[r2SCAN] WRe3Co (Amm2): density = 18.77 g/cm³, energy above competing phases = 180 meV/atom, cohesive energy = 6.90 eV/atom, states at Fermi level = 0.83 per eV per atom
[r2SCAN+rVV10] PaTe2Br2 (C2/m): band centre from the Fermi level (filled shells, Te 5p) = -2.69 eV, electrons per atom (filled shells, Br 4p) = 5.2, band centre from the Fermi level (filled shells, Br 4p) = -4.15 eV
[r2SCAN+rVV10] NaSn2P2 (R-3m): bulk modulus = 47 GPa
[PBEsol] W3Si4 (I4/mmm): lowest optical phonon at the zone centre (negative if imaginary) = 127.9 cm⁻¹, resistivity from phonons at 300 K (in the basal plane) = 19.77 μΩ cm, resistivity from phonons at 300 K (along c) = 16.81 μΩ cm, electron-phonon coupling constant λ = 0.130, electrons' mean free path at 300 K = 20.05 nm
[HSE06] HfTiZr2O2 (Pm), ordered Pm structure with 62% unlike-atom pairs: density of states within about 0.4 eV of the Fermi level = 0.249 states/eV per atom
[r2SCAN] MnAuAl2 (P4/mmm): net magnetic moment = 0.00 μB/atom
[r2SCAN with HSE06 band edges] Mg2HfO4 (C2/m), Mg_Hf center (remark: further charges may be stable): transition level above valence band (-1/-2) = 2.06 eV, transition level below conduction band (-1/-2) = 3.42 eV
[HSE06] KCdSb (P4/nmm), Tm on Cd's site (remark: further charges may be stable; 4f levels left out): transition level above valence band (+1/0) = 0.36 eV, transition level below conduction band (+1/0) = 0.01 eV
[r2SCAN+rVV10] amorphous C0.73H0.27 (mass density 2.521 g cm⁻³) (remark: a learned potential made the glass; the glass is under strong stress): harmonic heat capacity (100 K) = 0.0991 J/(g K), harmonic heat capacity (150 K) = 0.237 J/(g K), harmonic heat capacity (200 K) = 0.404 J/(g K), harmonic heat capacity (250 K) = 0.587 J/(g K), harmonic heat capacity (300 K) = 0.774 J/(g K), harmonic heat capacity (400 K) = 1.13 J/(g K)
[r2SCAN] MgNi3In2 (P6/mmm): bulk modulus = 108 GPa
[r2SCAN + SOC] Li2SnF6 (P42/mnm), holes: highest power factor over relaxation time (300 K) = 6.1 ×10¹⁰ W/(m K² s), highest power factor over relaxation time (600 K) = 13 ×10¹⁰ W/(m K² s), highest power factor over relaxation time (900 K) = 16 ×10¹⁰ W/(m K² s)
[r2SCAN+rVV10 with HSE06 band edges] Y3Ge4(001)/Ag2BaSnS4(010) interface (remark: this method failed a lab check: a barrier's change between two metals on one substrate): electron barrier = 0.878 eV, hole barrier = 0.443 eV